DFT results

| formula | symmetry | method | result |
|---|---|---|---|
| monoclinic Na$_2$MoO$_2$F$_4$ | No. 14 | r2SCAN meta-GGA | minimum Mo–O interatomic distance 1.70 Å; minimum Mo–F interatomic distance 1.92 Å; minimum Na–F interatomic distance 2.25 Å |
| eta8-Cu$_5$Sn$_4$ | - | r2SCAN meta-GGA | closest Cu–Cu contact distance 2.52 Å; minimum Cu–Sn interatomic distance 2.62 Å |